Q: What does PBEsol+DMFT give for cubic AlNiCoNb in P-43m?
A: The Sommerfeld constant is 21.292 mJ/(mol K²).

Task: estimate the r2SCAN+rVV10 result for trigonal Ba3Te2S in P-3m1.
Answer: C_V at 50 K 84.0 J/(mol K), C_V at 100 K 126.0 J/(mol K), C_V at 200 K 142.8 J/(mol K), C_V at 298 K 146.4 J/(mol K), C_V at 600 K 148.8 J/(mol K) and C_V at 1000 K 149.4 J/(mol K)

Q: What does r2SCAN+DMFT at 600 K with a fixed double counting, paramagnetic give for rocksalt TiN in Fm-3m?
A: The paramagnetic DMFT band gap is 0.0 eV, the DMFT mass renormalization is 1.18, the γ_DMFT per f.u. is 2.2 mJ/(mol K²), the largest instantaneous local magnetic moment along one axis from DMFT is 1.43 Bohr magnetons and the largest dynamically screened local magnetic moment along a single axis in the paramagnetic phase (DMFT) is 0.09 Bohr magnetons.
As measured, it has a band gap of 0 eV (rock-salt (B1), a metal, no gap) and a Sommerfeld coefficient of 3.3 mJ/(mol K²) (B1, low-temperature specific heat).

Task: estimate the r²SCAN result for La4Cu3Zn in Pmm2.
Answer: energy above the convex hull 18 meV per atom, E_coh 3.80 eV atom⁻¹, electronic density of states at the Fermi level N(E_F) 0.92 per eV per atom, bare electronic specific heat coefficient γ 17.28 mJ/(mol K²) and mass density 6.68 g/cm³

Task: estimate the PBEsol+DMFT result for orthorhombic Ti2Hf2N3 in Imm2.
Answer: Sommerfeld constant 6.881 mJ/(mol K²)

Q: What does r²SCAN give for α-Sr2V2O7 in P-1?
A: The C_V at 50 K is 47 J/(mol K), the C_V at 100 K is 107 J/(mol K), the C_V at 200 K is 172 J/(mol K), the C_V at 298 K is 207 J/(mol K), the C_V at 600 K is 250 J/(mol K) and the C_V at 1000 K is 265 J/(mol K).

Task: estimate the PBEsol+DMFT result for an orthorhombic Ni2MgAs(010) slab in Cmcm (4.8 Å thick film).
Answer: Sommerfeld constant 7.112 mJ/(mol K²)

Task: estimate the PET-MAD, harmonic, at constant volume, on a structure that the potential relaxed and DFT didn't result for monoclinic Sc2Zn2O5 in Pc.
Answer: constant-volume heat capacity C_V at 298 K (MLIP, harmonic approximation) 175.5 J/(mol K)

Task: estimate the PBEsol+DMFT result for tetragonal CuPd2 in I4/mmm.
Answer: Sommerfeld constant 8.358 mJ/(mol K²)

Q: What does r²SCAN give for Ca2YIn in P4mm?
A: The energy above the convex hull is 105 meV per atom, the E_coh is 2.95 eV atom⁻¹, the electronic density of states at the Fermi level N(E_F) is 0.74 per eV per atom, the bare electronic specific heat coefficient γ is 7.00 mJ/(mol K²) and the mass density is 3.47 g/cm³.

Q: What does r²SCAN give for tetragonal V2Zr2GeSi in P4mm?
A: The energy above the convex hull is 0.0 meV per atom, the E_coh is 5.66 eV atom⁻¹, the electronic density of states at the Fermi level N(E_F) is 0.43 per eV per atom, the bare electronic specific heat coefficient γ is 6.06 mJ/(mol K²) and the mass density is 6.40 g/cm³.

Task: estimate the r²SCAN result for tetragonal Fe2ScB2C in I4/mmm.
Answer: energy above the convex hull 124 meV per atom, E_coh 5.91 eV atom⁻¹, electronic density of states at the Fermi level N(E_F) 0.29 per eV per atom, bare electronic specific heat coefficient γ 4.02 mJ/(mol K²) and mass density 5.07 g/cm³